First-principles data

We ran DFT-PBE on tetragonal YRu2Si2 in No. 139 and found that its volume of the unit cell is 167.7 Å³ and its number of atoms in the cell is 10.

When Ru in Im-3m is calculated with DFT-PBE, the volume of the unit cell (2 atoms) is 28.46 Å³.